Computed values

CaF$_{2}$(111)/MnPS$_{3}$(001) | r²SCAN+rVV10 with HSE06 band edges | E$_{v}$(CaF$_{2}$) - E$_{v}$(MnPS$_{3}$): -2.70 eV | E$_{c}$(CaF$_{2}$) - E$_{c}$(MnPS$_{3}$): 3.80 eV
PbTe(100)/trigonal Pr$_{2}$O$_{3}$(0001) | r²SCAN+rVV10 with HSE06 band edges (remark: 4f levels left out) | E$_{v}$(PbTe) - E$_{v}$(Pr$_{2}$O$_{3}$): 2.31 eV | E$_{c}$(PbTe) - E$_{c}$(Pr$_{2}$O$_{3}$): -2.51 eV
Fm-3m CaSe(100) on Imma Zn2SnO4(010) [spinel (110)] | r²SCAN+rVV10 with HSE06 band edges | E$_{v}$(CaSe) - E$_{v}$(Zn$_{2}$SnO$_{4}$): 1.61 eV | E$_{c}$(CaSe) - E$_{c}$(Zn$_{2}$SnO$_{4}$): 1.64 eV
Y$_{3}$GaO$_{6}$(110)/Bi$_{4}$Ge$_{3}$O$_{12}$(110) | r²SCAN+rVV10 with HSE06 band edges | E$_{v}$(Y$_{3}$GaO$_{6}$) - E$_{v}$(Bi$_{4}$Ge$_{3}$O$_{12}$): -0.21 eV
BaMg$_{2}$P$_{2}$(10$\bar{1}$1)/Cu$_{2}$ZnSiTe$_{4}$(001) | r²SCAN+rVV10 with HSE06 band edges | E$_{v}$(BaMg$_{2}$P$_{2}$) - E$_{v}$(Cu$_{2}$ZnSiTe$_{4}$): -0.106 eV | E$_{c}$(BaMg$_{2}$P$_{2}$) - E$_{c}$(Cu$_{2}$ZnSiTe$_{4}$): 0.772 eV
ZnGeN$_{2}$(100)/ZnO(10$\bar{1}$0) | r²SCAN+rVV10 with HSE06 band edges | E$_{v}$(ZnGeN$_{2}$) - E$_{v}$(ZnO): 0.825 eV | E$_{c}$(ZnGeN$_{2}$) - E$_{c}$(ZnO): 1.57 eV
InSe(0001) [P6$_{3}$/mmc]/AgScSe$_{2}$(0001) | r²SCAN+rVV10 with HSE06 band edges | E$_{v}$(InSe) - E$_{v}$(AgScSe$_{2}$): -1.51 eV | E$_{c}$(InSe) - E$_{c}$(AgScSe$_{2}$): -1.74 eV
MgO(100)/KN$_{3}$(001) | r²SCAN+rVV10 with HSE06 band edges | E$_{v}$(MgO) - E$_{v}$(KN$_{3}$): 0.762 eV | E$_{c}$(MgO) - E$_{c}$(KN$_{3}$): 1.93 eV
BeF$_{2}$(10$\bar{1}$1)/CsCl(110) | r²SCAN+rVV10 with HSE06 band edges | E$_{v}$(BeF$_{2}$) - E$_{v}$(CsCl): -5.40 eV | E$_{c}$(BeF$_{2}$) - E$_{c}$(CsCl): -0.92 eV
Cu$_{2}$ZnGeTe$_{4}$(100)/BiCuS$_{2}$(001) | r²SCAN+rVV10 with HSE06 band edges | E$_{v}$(Cu$_{2}$ZnGeTe$_{4}$) - E$_{v}$(BiCuS$_{2}$): 1.06 eV
Ge$_{2}$Sb$_{2}$Te$_{5}$(0001)/CaCd$_{2}$As$_{2}$(0001) | r²SCAN+rVV10 with HSE06 band edges | E$_{v}$(Ge$_{2}$Sb$_{2}$Te$_{5}$) - E$_{v}$(CaCd$_{2}$As$_{2}$): -0.27 eV | E$_{c}$(Ge$_{2}$Sb$_{2}$Te$_{5}$) - E$_{c}$(CaCd$_{2}$As$_{2}$): -0.84 eV
P-3m1 CaMg2Sb2(10-11) on Fm-3m MgO(100) | r²SCAN+rVV10 with HSE06 band edges | E$_{v}$(CaMg$_{2}$Sb$_{2}$) - E$_{v}$(MgO): 2.92 eV | E$_{c}$(CaMg$_{2}$Sb$_{2}$) - E$_{c}$(MgO): -2.60 eV
cubic GaN(110)/SiC$_{2}$N$_{4}$(110) | r²SCAN+rVV10 with HSE06 band edges | E$_{v}$(GaN) - E$_{v}$(SiC$_{2}$N$_{4}$): 0.17 eV | E$_{c}$(GaN) - E$_{c}$(SiC$_{2}$N$_{4}$): -2.39 eV
CaS(100)/SiGe(110) | r²SCAN+rVV10 with HSE06 band edges | E$_{v}$(CaS) - E$_{v}$(SiGe): -2.38 eV | E$_{c}$(CaS) - E$_{c}$(SiGe): 0.00858 eV
AgAlS$_{2}$(101)/BaHfN$_{2}$(001) | r²SCAN+rVV10 with HSE06 band edges | E$_{v}$(AgAlS$_{2}$) - E$_{v}$(BaHfN$_{2}$): -1.79 eV | E$_{c}$(AgAlS$_{2}$) - E$_{c}$(BaHfN$_{2}$): -0.739 eV
Sr$_{3}$SiO$_{5}$(101)/Y$_{2}$SiO$_{5}$(10$\bar{1}$) | r²SCAN+rVV10 with HSE06 band edges | E$_{v}$(Sr$_{3}$SiO$_{5}$) - E$_{v}$(Y$_{2}$SiO$_{5}$): 0.68 eV | E$_{c}$(Sr$_{3}$SiO$_{5}$) - E$_{c}$(Y$_{2}$SiO$_{5}$): -0.27 eV
Ca$_{2}$ZnN$_{2}$(001)/Cu$_{2}$HgSiTe$_{4}$(110) | r²SCAN+rVV10 with HSE06 band edges | E$_{v}$(Ca$_{2}$ZnN$_{2}$) - E$_{v}$(Cu$_{2}$HgSiTe$_{4}$): 0.268 eV | E$_{c}$(Ca$_{2}$ZnN$_{2}$) - E$_{c}$(Cu$_{2}$HgSiTe$_{4}$): 1.17 eV
Ca$_{2}$SnO$_{4}$(010)/ZrSiO$_{4}$(110), coincidence cell 2 | r²SCAN+rVV10 with HSE06 band edges | E$_{v}$(Ca$_{2}$SnO$_{4}$) - E$_{v}$(ZrSiO$_{4}$): 0.333 eV | E$_{c}$(Ca$_{2}$SnO$_{4}$) - E$_{c}$(ZrSiO$_{4}$): -1.68 eV
I-42d CuInTe2(001) on I-42d ZnSnSb2(100), fit 2 | r²SCAN+rVV10 with dielectric-dependent hybrid r²SCAN band edges (remark: not checked against measurements) | E$_{v}$(CuInTe$_{2}$) - E$_{v}$(ZnSnSb$_{2}$): -0.07 eV | E$_{c}$(CuInTe$_{2}$) - E$_{c}$(ZnSnSb$_{2}$): 0.39 eV
Nd$_{2}$O$_{2}$Se(0001)/BaZnO$_{2}$(10$\bar{1}$0) | r²SCAN+rVV10 with HSE06 band edges (remark: 4f levels left out) | E$_{v}$(Nd$_{2}$O$_{2}$Se) - E$_{v}$(BaZnO$_{2}$): 1.33 eV | E$_{c}$(Nd$_{2}$O$_{2}$Se) - E$_{c}$(BaZnO$_{2}$): 0.33 eV
SrIn$_{2}$P$_{2}$(0001)/BaMg$_{2}$Sb$_{2}$(0001) | r²SCAN+rVV10 with HSE06 band edges | E$_{v}$(SrIn$_{2}$P$_{2}$) - E$_{v}$(BaMg$_{2}$Sb$_{2}$): 0.374 eV | E$_{c}$(SrIn$_{2}$P$_{2}$) - E$_{c}$(BaMg$_{2}$Sb$_{2}$): 0.211 eV
BaO(100)/AgScSe$_{2}$(10$\bar{1}$2) | r²SCAN+rVV10 with HSE06 band edges | E$_{v}$(BaO) - E$_{v}$(AgScSe$_{2}$): -0.90 eV | E$_{c}$(BaO) - E$_{c}$(AgScSe$_{2}$): 0.97 eV
Ca$_{3}$SnO(110)/KErS$_{2}$(10$\bar{1}$4) | r²SCAN+rVV10 with HSE06 band edges (remark: 4f levels left out) | E$_{v}$(Ca$_{3}$SnO) - E$_{v}$(KErS$_{2}$): 3.39 eV | E$_{c}$(Ca$_{3}$SnO) - E$_{c}$(KErS$_{2}$): 0.44 eV
LaCuOSe(100)/ZnSe(110), coincidence cell 2 | r²SCAN+rVV10 with HSE06 band edges | E$_{v}$(LaCuOSe) - E$_{v}$(ZnSe): 0.681 eV | E$_{c}$(LaCuOSe) - E$_{c}$(ZnSe): 0.964 eV
CuBSe$_{2}$(110)/MgO(100) | r²SCAN+rVV10 with HSE06 band edges | E$_{v}$(CuBSe$_{2}$) - E$_{v}$(MgO): 0.947 eV | E$_{c}$(CuBSe$_{2}$) - E$_{c}$(MgO): -3.40 eV
InP(100)/InGaAs$_{2}$(001) [zincblende (100)], coincidence cell 4 | hybrid DFT (HSE06) (remark: not checked against measurements) | E$_{v}$(InP) - E$_{v}$(InGaAs$_{2}$): -0.46 eV | E$_{c}$(InP) - E$_{c}$(InGaAs$_{2}$): 0.34 eV
Pna21 CdP2(100) on Cmc21 Bi2SiO5(110), fit 2 | r²SCAN+rVV10 with HSE06 band edges | E$_{v}$(CdP$_{2}$) - E$_{v}$(Bi$_{2}$SiO$_{5}$): 1.50 eV | E$_{c}$(CdP$_{2}$) - E$_{c}$(Bi$_{2}$SiO$_{5}$): -0.118 eV
monoclinic HfO$_{2}$(11$\bar{1}$)/CdZnTe$_{2}$(100) [zincblende (110)] | r²SCAN+rVV10 with HSE06 band edges | E$_{v}$(HfO$_{2}$) - E$_{v}$(CdZnTe$_{2}$): -2.55 eV | E$_{c}$(HfO$_{2}$) - E$_{c}$(CdZnTe$_{2}$): 1.58 eV
LaOCl(001)/MoSe$_{2}$(0001) | r²SCAN+rVV10 with HSE06 band edges | E$_{v}$(LaOCl) - E$_{v}$(MoSe$_{2}$): -2.59 eV | E$_{c}$(LaOCl) - E$_{c}$(MoSe$_{2}$): 1.61 eV
InGaSb$_{2}$(001) [zincblende (100)]/ZnSnSb$_{2}$(100), coincidence cell 3 | r²SCAN+rVV10 with dielectric-dependent hybrid r²SCAN band edges (remark: not checked against measurements) | E$_{v}$(InGaSb$_{2}$) - E$_{v}$(ZnSnSb$_{2}$): 0.00 eV | E$_{c}$(InGaSb$_{2}$) - E$_{c}$(ZnSnSb$_{2}$): -0.27 eV
I41/amd TiO2(112) on P-4m2 Si3Ge(110) [diamond structure (100)] | r²SCAN+rVV10 with HSE06 band edges | E$_{v}$(TiO$_{2}$) - E$_{v}$(Si$_{3}$Ge): -3.48 eV | E$_{c}$(TiO$_{2}$) - E$_{c}$(Si$_{3}$Ge): -0.71 eV
CaF$_{2}$(110)/BiFeO$_{3}$(11$\bar{2}$0) | r²SCAN+rVV10 with HSE06 band edges | E$_{v}$(CaF$_{2}$) - E$_{v}$(BiFeO$_{3}$): -3.11 eV | E$_{c}$(CaF$_{2}$) - E$_{c}$(BiFeO$_{3}$): 3.00 eV